Simulation summary

We ran HSE06+SOC on the In0.9375Ga0.0625As/AlAs0.75Sb0.25 interface, pseudomorphic on AlAs0.375Sb0.625(001) and found that its conduction-band offset (AlAs0.75Sb0.25 minus In0.9375Ga0.0625As) is 0.884 eV, its valence-band offset (In0.9375Ga0.0625As minus AlAs0.75Sb0.25) is 0.154 eV, its calculated band gap of In0.9375Ga0.0625As is 0.334 eV and its calculated band gap of AlAs0.75Sb0.25 is 1.37 eV.